## Ca3CdF4Cl4 in Pm
SevenNet-0+D3(BJ) (machine-learned potential) results
unit cell volume: 238.7 Å³
number of formula units Z: 1

## Ta3ZrW2 in P4/mmm
PBEsol results
unit cell volume: 105.4 Å³
number of atoms in the cell: 6

## Ag2In2Te3Se in C2
OFR2 results
unit cell volume: 504.9 Å³
number of formula units Z: 2

## ZrPd2Pt5 in Fmmm
r²SCAN results
unit cell volume (Z = 4): 503.0 Å³
volume per atom: 15.72 Å³

## PtPdNi2Ge4 in Pm
r²SCAN results
unit cell volume (8 atoms): 119.0 Å³

## Li2CaCr2F8 in P422
r2SCAN+U results
unit cell volume: 153.0 Å³
number of formula units Z: 1

## MgCu2-type BaPd2
rev-vdW-DF2 results
unit cell volume: 527.2 Å³
number of formula units Z: 8

## TiPt2S3Se3 in Cm
r2SCAN+D3(BJ) results
unit cell volume: 369.0 Å³
number of formula units Z: 2